[DFT-r2SCAN] VFeSi4 in P6222, no. 180: maximum atomic magnetic moment μ_max = 1.31 μ_B, J_s = 0.16 T, absolute value of the spin polarization at E_F = 100 %, FM stabilisation energy against the most favourable competing order = 18 meV per magnetic atom
[DFT-r2SCAN] Mg3TiO3N in P4/mmm, no. 123: maximum atomic magnetic moment μ_max = 0.30 μ_B, J_s = 0.00 T, absolute value of the spin polarization at E_F = 0.00 %, FM stabilisation energy against the most favourable competing order = -12 meV per magnetic atom